NiAs-type NiTe [P63/mmc] | PBEsol | mean density of states in a window of roughly ±0.2 eV centred on E$_{F}$ 0.597 states/eV per atom
silver subfluoride (Ag$_{2}$F) | PBE+D3(BJ) | mean density of states in a window of roughly ±0.2 eV centred on E$_{F}$ 0.120 states/eV per atom
hcp Tc [P63/mmc] | r²SCAN | mean density of states in a window of roughly ±0.2 eV centred on E$_{F}$ 0.910 states/eV per atom | mean magnitude of the group velocity on the Fermi surface 5.331 10⁵ m/s
MgSr [#221] | r²SCAN | mean density of states in a window of roughly ±0.2 eV centred on E$_{F}$ 0.845 states/eV per atom | mean magnitude of the group velocity on the Fermi surface 5.215 10⁵ m/s
L12 YPt$_{3}$ | PBEsol | mean density of states in a window of roughly ±0.2 eV centred on E$_{F}$ 0.665 states/eV per atom | mean magnitude of the group velocity on the Fermi surface 4.139 10⁵ m/s | intraband plasma frequency ω$_{p}$ (isotropic average) 4.980 eV | direction-averaged ρλ 10.49 10⁻¹⁶ Ω m²
TaMo$_{2}$ [#164] | r²SCAN | mean density of states in a window of roughly ±0.2 eV centred on E$_{F}$ 0.481 states/eV per atom | mean magnitude of the group velocity on the Fermi surface 7.355 10⁵ m/s | Voigt–Reuss–Hill shear modulus 100.4 GPa | Young's modulus (Voigt–Reuss–Hill average) 265.7 GPa | c$_{11}$ 385.6 GPa | c$_{12}$ 173.7 GPa
HfTiN$_{2}$ [#160] | rVV10 | mean density of states in a window of roughly ±0.2 eV centred on E$_{F}$ 0.405 states/eV per atom | mean magnitude of the group velocity on the Fermi surface 4.472 10⁵ m/s
PtCu3 [Pm-3m], +0.75% biaxial strain in the (111) plane | r²SCAN | mean density of states in a window of roughly ±0.2 eV centred on E$_{F}$ 0.417 states/eV per atom | mean magnitude of the group velocity on the Fermi surface 5.686 10⁵ m/s | intraband plasma frequency ω$_{p}$ (isotropic average) 6.793 eV | intraband plasma energy for polarisation parallel to the basal plane 6.701 eV | Drude plasma frequency for light polarized along c 6.973 eV | direction-averaged ρλ 8.863 10⁻¹⁶ Ω m²
MoTiC$_{2}$ (11$\bar{2}$0) surface [#187], 5.4 Å film | PBEsol (remark: doubtful: the cells may differ in a second way, such as a distortion that only some of them made, so their differences needn't come from the stated change) | mean density of states in a window of roughly ±0.2 eV centred on E$_{F}$ 0.506 states/eV per atom
CoCuAl$_{2}$ [#225] | r²SCAN | mean density of states in a window of roughly ±0.2 eV centred on E$_{F}$ 0.507 states/eV per atom | mean magnitude of the group velocity on the Fermi surface 5.603 10⁵ m/s | intraband plasma frequency ω$_{p}$ (isotropic average) 6.294 eV | direction-averaged ρλ 7.881 10⁻¹⁶ Ω m²
CdI2-type FeBr$_{2}$ [#164] | rev-vdW-DF2 | mean density of states in a window of roughly ±0.2 eV centred on E$_{F}$ 0.942 states/eV per atom | mean magnitude of the group velocity on the Fermi surface 1.229 10⁵ m/s | spin polarization near the Fermi level -100 % | max. atomic spin moment m$_{s}$ 3.451 μB [lab value: ordered moment 4.2 μB (for Fe, 4.2 K)]
CaPd$_{2}$Ge$_{2}$ (100) surface [#139], 4.4 Å film | PBE | mean density of states in a window of roughly ±0.2 eV centred on E$_{F}$ 0.667 states/eV per atom
LaB6 [Pm-3m], -2.4% biaxial strain in the (001) plane, other dimensions held | WC | mean density of states in a window of roughly ±0.2 eV centred on E$_{F}$ 0.122 states/eV per atom
B2 YZn [#221], +2% biaxial strain in the (001) plane, other dimensions held | AM05 | mean density of states in a window of roughly ±0.2 eV centred on E$_{F}$ 1.117 states/eV per atom | mean magnitude of the group velocity on the Fermi surface 3.034 10⁵ m/s | energy difference ΔE with respect to the unstrained lattice 7.151 meV atom⁻¹ | avg. in-plane stress (+ = tension) 2.829 GPa
ZrNb$_{2}$CN$_{2}$ [#139] | r²SCAN | mean density of states in a window of roughly ±0.2 eV centred on E$_{F}$ 0.378 states/eV per atom | intraband plasma frequency ω$_{p}$ (isotropic average) 7.109 eV | intraband plasma energy for polarisation parallel to the basal plane 8.255 eV | Drude plasma frequency for light polarized along c 3.919 eV | direction-averaged ρλ 7.784 10⁻¹⁶ Ω m² | ρ$_{0λ}$ within the basal plane 5.940 10⁻¹⁶ Ω m²
AuNi$_{2}$Si [#225] | r²SCAN | mean density of states in a window of roughly ±0.2 eV centred on E$_{F}$ 0.481 states/eV per atom | mean magnitude of the group velocity on the Fermi surface 6.989 10⁵ m/s